AM05 gives BaZnAsH (P3m1) a theoretical minimum vertical band gap of 1.030 eV.

DFT-r2SCAN predicts that BaPdAuGaSn (P4/nmm) has a maximum ρλ over the transport axes of 60.5 ×10⁻¹⁶ Ω m².

DFT-r2SCAN gives AlCo₂La (P6₃/mmc) an unscreened free-carrier plasma energy ħω_p of 3.83 eV, a smallest principal value of unscreened ħω_p of 3.20 eV, a lowest plasmon excitation energy of 12.54 eV, a Q_LSP (−ε′/ε″) at 633 nm of 0.40, a percentage of solar radiation absorbed by an opaque slab of 41 % and a T_vis of a 10 nm film of 32 %.

DFT-HSE06 predicts that ZrLiCsF₆ (P312) (-3% (0001) biaxial strain) has a perpendicular strain ε⊥ along the (0001) normal of 2.368 %.

r2SCAN+rVV10 gives AcSI (R-3m) (at 600 K) an a-axis phonon thermal conductivity κph of 1.8 W/(m K), a lattice thermal conductivity along the b axis of 1.8 W/(m K) and a lattice thermal conductivity along the c axis of 0.37 W/(m K).

DFT-r2SCAN predicts that Ga₂Cu₂MgCa (P3̄m1) has an interband contribution to ε2 at 3 eV of 13 and an interband contribution to ε2 at 5 eV of 6.1.

DFT-PBEsol gives the (110) surface of PtAu4Ag4 (I4/mmm) (12.1 Å film) a surface formation energy of 1.14 J/m2.

DFT-r2SCAN predicts that Zn₄Ni₂Ba₃ (C2/m) has an interband contribution to ε2 at 3 eV of 7.2 and an interband contribution to ε2 at 5 eV of 3.7.